DFT results

Crystal & Symmetry & Method & Electric field gradient Vzz at Ga [×10²¹ V/m²] & EFG asymmetry (Ga) & Ga quadrupolar coupling constant CQ (absolute value) [MHz] & Highest zero-field quadrupole resonance frequency of the Ga nuclei [MHz] \\
\hline
La5Ag4Ga & No. 123 & DFT-r2SCAN & -4.10 & 0.00 & 17.0 & 8.48 \\